First-principles data

AlCd2AgTe4 in I-42m was studied in hybrid DFT (HSE06), where its conventional cell volume (16 atoms) equals 531.7 Å³ and its volume per atom equals 33.23 Å³.

Pd2Fe2Cr in I4/mmm was studied in HISS (remark: doubtful: the cell isn't fully relaxed), where its conventional cell volume (Z = 2) equals 154.5 Å³.

Ti3Te2 in I4/mmm was studied in r²SCAN+rVV10, where its conventional cell volume (Z = 2) equals 220.5 Å³ and its volume per atom equals 22.05 Å³.

Ni2Fe in I41/amd was studied in MACE-MPA-0 (machine-learned potential), where its conventional cell volume (Z = 8) equals 270.8 Å³.

Within SevenNet-0+D3(BJ) (machine-learned potential), Cd2ZnO3 in Cmc21 is found to have a conventional cell volume (24 atoms) of 359.4 Å³.

Within DFT (r2SCAN), PrAuSn in P63mc is found to have a conventional cell volume of 155.1 Å³ and a number of atoms in the cell of 6.

cubic PrH2 was studied in DFT-PBE, where its conventional cell volume (12 atoms) equals 172.1 Å³.

Within DFT (r2SCAN), GaPt3Pd6 in P21/m is found to have a conventional cell volume (20 atoms) of 297.6 Å³.

Within DFT (r2SCAN), Ga5Sm3PbO14 in P3 is found to have a conventional cell volume (Z = 1) of 296.5 Å³.

C16H14Ag2CuN6 in C2/c was studied in r²SCAN+rVV10, where its conventional cell volume (156 atoms) equals 1794 Å³.

Within DFT-PBEsol, Nb5MgO12 in C2 is found to have a conventional cell volume (Z = 2) of 573.7 Å³.

Within SevenNet-l3i5 (machine-learned potential), TiNbMo3Al3 in Pmm2 is found to have a conventional cell volume (8 atoms) of 128.4 Å³.

Nb3Hf2TiC3 in R3 was studied in DFT (r2SCAN), where its conventional cell volume (hexagonal axes) equals 393.7 Å³, its number of formula units Z equals 3 and its volume per atom equals 14.58 Å³.

Within DFT-PBEsol, In3Fe2Mn in Cmmm is found to have a conventional cell volume (Z = 2) of 192.1 Å³.

Within r²SCAN+D4, C10H6I2N2O4 in P-1 is found to have a conventional cell volume (Z = 1) of 317.7 Å³ and a volume per atom of 13.24 Å³.

Within DFT-PBEsol, Al2RaH6 in R3m is found to have a conventional cell volume (hexagonal axes, Z = 3) of 448.1 Å³.

Within DFT (r2SCAN), Ir3ThB2 in P6/mmm is found to have a conventional cell volume of 83.70 Å³ and a number of formula units Z of 1.

Rb3CoO3Br in P63/m was studied in r²SCAN+U, where its conventional cell volume (16 atoms) equals 377.9 Å³ and its volume per atom equals 23.62 Å³.

AlPO4 in P4/m was studied in DFT (r2SCAN), where its conventional cell volume equals 233.0 Å³, its number of atoms in the cell equals 24 and its volume per atom equals 9.710 Å³.

Zn3HfPN5 in Cm was studied in r²SCAN+rVV10, where its conventional cell volume equals 1322 Å³ and its number of formula units Z equals 12.

Ge in P6/mmm was studied in SOGGA, where its conventional cell volume (1 atom) equals 17.99 Å³.

Within OFR2, ErPt3 in Pm-3m is found to have a conventional cell volume of 66.70 Å³ and a number of atoms in the cell of 4.

Within WC, WAl5 in P6322 is found to have a conventional cell volume of 182.7 Å³ and a number of atoms in the cell of 12.

Within DFT (r2SCAN), SnInPd3 in Cmcm is found to have a conventional cell volume (20 atoms) of 343.2 Å³.